First-principles data

Calculations on a (001)-oriented surface of Y-Ni-In compound Y2Ni2In (space group Cmmm, No. 65) (2 Y termination above Ni2In) with DFT (r2SCAN) yield a work function of 3.19 eV.